Within r2SCAN, a statistically disordered mixed crystal of LaRh$_{0.75}$Cu$_{0.25}$Ge$_{2}$ (Cmcm, orthorhombic) is found to have an average copper–germanium nearest-neighbour (NN) separation of 2.48 angstrom and an average rhodium–germanium nearest-neighbour (NN) separation of 2.48 angstrom.

Ag$_{2}$BaCaSn$_{2}$ (Imm2, orthorhombic) was studied in HSE06, where its K$_{0}$ equals 44 GPa.

Li2TlGaTe4 (I-4) (-2% uniaxial strain along [001]) was studied in r2SCAN, where its static dielectric constant κ equals 11.

BiMg$_{4}$Sn$_{2}$ (P2$_{1}$/m, monoclinic) was studied in r2SCAN, where its reflectance at a wavelength of 450 nm equals 65 %, its reflectance at a wavelength of 550 nm equals 65 %, its reflectance at a wavelength of 633 nm equals 66 % and its reflectance at a wavelength of 650 nm equals 66 %.